Computed values

Formula & Symmetry & Functional & Result \\
\hline
Fe3Cu3Sb2 & P-4m2 & DFT (PBEsol) & volume of the unit cell 109.0 Å³; number of atoms in the cell 8; volume per atom 13.63 Å³ \\
Sr3Mg3SeTeS4 & C2 & PET-MAD-S 1.6 (machine-learned potential) & volume of the unit cell 1172 Å³; number of formula units Z 4; volume per atom 24.41 Å³ \\
In3Al5N8 & Pm & SevenNet-0 (machine-learned potential) & volume of the unit cell (16 atoms) 200.8 Å³ \\
CuAlO2 & C2/m & r2SCAN meta-GGA & volume of the unit cell (8 atoms) 79.21 Å³ \\
Cu2ZnGeTe2S2 & P1 & r2SCAN meta-GGA & volume of the unit cell 180.2 Å³; number of formula units Z 1; volume per atom 22.53 Å³ \\
rutile-type SiO2 & - & MACE-MPA-0 (machine-learned potential) & volume of the unit cell (6 atoms) 48.73 Å³ \\
HfTaSnS6 & P3m1 & PBE+D3(BJ) & volume of the unit cell 187.2 Å³; number of atoms in the cell 9 \\
Ti2TaVC4 & P2/m & r2SCAN meta-GGA & volume of the unit cell (Z = 1) 80.79 Å³ \\
γ-Er2Si2O7 & - & r2SCAN meta-GGA & volume of the unit cell (22 atoms) 276.8 Å³; volume per atom 12.58 Å³ \\
LiLaRu2O6 & P4/mmm & PET-OMat-S (machine-learned potential) & volume of the unit cell 121.2 Å³; number of atoms in the cell 10; volume per atom 12.12 Å³ \\
YAlO3 & R-3c & DFT (PBEsol) & volume of the unit cell (hexagonal axes) 304.1 Å³; number of formula units Z 6 \\
CaNiCu2 & R3m & DFT (PBEsol) & volume of the unit cell (hexagonal axes, Z = 3) 204.7 Å³; volume per atom 17.06 Å³ \\